Ti2CN in R-3m / r2SCAN / temperature coefficient of resistivity at room temperature 0.50 % per K / ρ(77 K) 0.59 micro-ohm cm / resistivity of a 8 nm nanowire along the most favorable of the three axes at room temperature 24 micro-ohm cm / current-weighted MFP at room temperature 7.0 nm / τ_Drude (300 K) 9.4 fs / κ_el at room temperature from the Wiedemann–Franz relation 56 W/(m·K)
barium rhodium phosphide (BaRh2P2) in I4/mmm / r2SCAN / temperature coefficient of resistivity at room temperature 0.37 % per K / ρ(77 K) 5.3 micro-ohm cm / resistivity of a 8 nm nanowire along the most favorable of the three axes at room temperature 42 micro-ohm cm / current-weighted MFP at room temperature 4.2 nm / τ_Drude (300 K) 7.5 fs / κ_el at room temperature from the Wiedemann–Franz relation 20 W/(m·K)
lanthanum palladium silicide (LaPd6Si4) in P-6m2 / r2SCAN / temperature coefficient of resistivity at room temperature 0.37 % per K / ρ(77 K) 4.9 micro-ohm cm / resistivity of a 8 nm nanowire along the most favorable of the three axes at room temperature 30 micro-ohm cm / current-weighted MFP at room temperature 6.8 nm / τ_Drude (300 K) 12 fs / κ_el at room temperature from the Wiedemann–Franz relation 23 W/(m·K)
Ba3Al2Ge2 in Immm / r2SCAN / temperature coefficient of resistivity at room temperature 0.35 % per K / ρ(77 K) 18 micro-ohm cm / resistivity of a 8 nm nanowire along the most favorable of the three axes at room temperature 62 micro-ohm cm / current-weighted MFP at room temperature 4.8 nm / τ_Drude (300 K) 11 fs / κ_el at room temperature from the Wiedemann–Franz relation 7.3 W/(m·K)